Calculated properties

* NiPt₂Fe₃ in C2/m, no. 12, at 9 GPa: HSE06 hybrid DFT cell volume per atom 13.0 Å3/atom